When ZnIn2Te4 (space group I-4) is calculated with r²SCAN+rVV10, the vibrational entropy at 50 K is 60.9 J/(mol K), the vibrational entropy at 100 K is 139.3 J/(mol K), the vibrational entropy at 200 K is 245.0 J/(mol K), the vibrational entropy at 298 K is 312.2 J/(mol K), the vibrational entropy at 600 K is 431.9 J/(mol K) and the vibrational entropy at 1000 K is 520.8 J/(mol K). When rhombohedral BaNiMo₂O₈ (space group R3̄, #148) is calculated with r²SCAN+U, the vibrational entropy at 50 K is 31 J/(mol K), the vibrational entropy at 100 K is 90 J/(mol K), the vibrational entropy at 200 K is 197 J/(mol K), the vibrational entropy at 298 K is 280 J/(mol K), the vibrational entropy at 600 K is 456 J/(mol K) and the vibrational entropy at 1000 K is 600 J/(mol K). We ran DFT (r2SCAN) on Sr2TeF2 (space group I4/mmm) and found that its vibrational entropy at 50 K is 21.0 J/(mol K), its vibrational entropy at 100 K is 62.5 J/(mol K), its vibrational entropy at 200 K is 128.5 J/(mol K), its vibrational entropy at 298 K is 174.0 J/(mol K), its vibrational entropy at 600 K is 258.0 J/(mol K) and its vibrational entropy at 1000 K is 321.0 J/(mol K). When monoclinic Fe₃Al₂Si₃O₁₂ (space group Cc, #9) is calculated with r²SCAN+U, the vibrational entropy at 50 K is 12 J/(mol K), the vibrational entropy at 100 K is 58 J/(mol K), the vibrational entropy at 200 K is 180 J/(mol K), the vibrational entropy at 298 K is 296 J/(mol K), the vibrational entropy at 600 K is 570 J/(mol K) and the vibrational entropy at 1000 K is 806 J/(mol K). Experimentally, Fe3Al2Si3O12 (almandine, Ia-3d) has a standard entropy of 339.93 J/(mol K) (298 K, assessed for consistency with phase equilibria).